DFT results

formula; symmetry; system; functional; theoretical direct band gap [eV]
orthorhombic thiourea (CH4N2S); Pmc21; at 1 GPa; r²SCAN0; 5.466